DFT (r2SCAN) gives Ta2Co3OsBe2 (Pn-3m) a conventional cell volume (Z = 2) of 199.4 Å³ and a volume per atom of 12.46 Å³. vdW-DF3-opt2 gives CdI2-type germanium diiodide a conventional cell volume (3 atoms) of 105.7 Å³. r2SCAN+D4 predicts that C2H2N6O4 (P2_1/c) has a conventional cell volume (Z = 4) of 608.4 Å³ and a volume per atom of 10.86 Å³. PET-OMAD-S (machine-learned potential) gives InGa2AlP4 (Pmm2) a conventional cell volume of 171.5 Å³, a number of formula units Z of 1 and a volume per atom of 21.43 Å³.